DFT results

r²SCAN+D3(BJ) gives a 2D slab of MgSn4ZnO6 (Cm) (2 monolayers) a cleavage energy of 0.39 J/m².
r²SCAN+rVV10 with HSE06 band edges gives Al4C3 (0001) with a TiO2 (110) [P42/mnm] overlayer a valence offset (film less substrate) of -2.51 eV and a conduction offset (film less substrate) of -1.28 eV.